Calculated properties

r²SCAN run on O3 Rb1 Ti1 Tl1 in Cmcm finished: volume of the conventional unit cell = 459.8 Å³, number of atoms in the cell = 24, volume per atom = 19.16 Å³
Stillinger-Weber (force field) run on Zn5Hg2Se7 in R3m finished: volume of the conventional unit cell (hexagonal axes) = 1016 Å³, number of formula units Z = 3
PET-MAD-S 1.6 (machine-learned potential) run on Pb3STeSe in C2 finished: volume of the conventional unit cell = 366.0 Å³, number of formula units Z = 2
r²SCAN run on Sc4HfN4 in Cm finished: volume of the conventional unit cell = 230.8 Å³, number of atoms in the cell = 18, volume per atom = 12.82 Å³
SevenNet-0 (machine-learned potential) run on Ge1 O8 Si1 Sn1 Zr1 in Pmmm finished: volume of the conventional unit cell = 132.1 Å³, number of formula units Z = 1
r²SCAN run on Ca3 Cu2 Pd7 in R-3m finished: volume of the conventional unit cell (hexagonal axes) = 640.1 Å³, number of atoms in the cell = 36, volume per atom = 17.78 Å³
r²SCAN+rVV10 run on F5 K5 O6 Ti3 in P21 finished: volume of the conventional unit cell (Z = 2) = 533.5 Å³
r²SCAN run on C4 Ca1 Y1 in I41/amd finished: volume of the conventional unit cell = 349.9 Å³, number of formula units Z = 4
r²SCAN run on CaAuAl2 in Cmcm finished: volume of the conventional unit cell = 321.4 Å³, number of formula units Z = 4
r²SCAN+rVV10 run on Cs1 Gd1 Se2 in R-3m finished: volume of the conventional unit cell (hexagonal axes) = 391.4 Å³, number of atoms in the cell = 12
r²SCAN run on Sc27GeN24 in P4/mmm finished: volume of the conventional unit cell = 632.8 Å³, number of atoms in the cell = 52
PBEsol run on Al2NP in R3m finished: volume of the conventional unit cell (hexagonal axes, Z = 3) = 179.5 Å³
SG4 run on Ti2Rh in I4/mmm finished: volume of the conventional unit cell (6 atoms) = 89.23 Å³
PET-OMat-S (machine-learned potential) run on Ag3 Co1 in Pmm2 finished: volume of the conventional unit cell (4 atoms) = 65.00 Å³
PBEsol run on Hf2 O8 Ru1 V1 in Cmm2 finished: volume of the conventional unit cell (Z = 2) = 267.7 Å³, volume per atom = 11.16 Å³
PBE run on N3 Sc2 Y1 in P21/m finished: volume of the conventional unit cell = 151.4 Å³, number of atoms in the cell = 12
HSE12 run on Au3 Ca1 Mg2 in P4/mmm finished: volume of the conventional unit cell (Z = 1) = 118.4 Å³
MACE-MPA-0 (machine-learned potential) run on NiSnSb in Pmn21 (remark: doubtful: it relaxed to a cell whose proportions differ from the given one's by over 8%) finished: volume of the conventional unit cell = 126.4 Å³, number of atoms in the cell = 6
PET-MAD-S 1.6+D3(BJ) (machine-learned potential) run on CaBi2S4 in R-3m finished: volume of the conventional unit cell (hexagonal axes) = 529.9 Å³, number of atoms in the cell = 21
rVV10 run on Pt3 Se2 Te4 in R3 finished: volume of the conventional unit cell (hexagonal axes) = 673.2 Å³, number of atoms in the cell = 27
PBE run on Al2 Co9 Y1 in I41/amd finished: volume of the conventional unit cell = 609.6 Å³, number of formula units Z = 4
HSE06 run on Cd2 Hg1 Se2 Te1 in Cm finished: volume of the conventional unit cell (12 atoms) = 373.4 Å³, volume per atom = 31.12 Å³
Tersoff (force field) run on Ge3Si13 in Pm finished: volume of the conventional unit cell = 327.8 Å³, number of formula units Z = 1
HSE06 run on Ga4AsPSb2 in I-4 finished: volume of the conventional unit cell = 400.0 Å³, number of formula units Z = 2
PBEsol run on Hf1 N1 Ti1 in P3m1 finished: volume of the conventional unit cell = 41.15 Å³, number of atoms in the cell = 3, volume per atom = 13.72 Å³
r²SCAN+SOC run on Al3 Cu1 Ti4 in P3m1 finished: volume of the conventional unit cell (Z = 1) = 128.4 Å³
PBEsol run on PtPdSb4 in R-3m finished: volume of the conventional unit cell (hexagonal axes) = 419.9 Å³, number of atoms in the cell = 18
PET-MAD-S 1.6+D3(BJ) (machine-learned potential) run on BeZnSnSiAs4 in I-4 finished: volume of the conventional unit cell (16 atoms) = 345.2 Å³
r²SCAN run on Fe1 Mg2 Rh4 Ti1 in P4/mmm finished: volume of the conventional unit cell (8 atoms) = 113.3 Å³
PET-OMat-S (machine-learned potential) run on Mg5 Pd3 Sc1 Zn3 in Imm2 finished: volume of the conventional unit cell (Z = 2) = 412.2 Å³, volume per atom = 17.18 Å³
r²SCAN+rVV10 run on Ag2 Cu1 Te2 Tl1 in C2/m finished: volume of the conventional unit cell = 598.8 Å³, number of formula units Z = 4
PBEsol run on CsBrF2 in R-3m finished: volume of the conventional unit cell (hexagonal axes, 12 atoms) = 368.4 Å³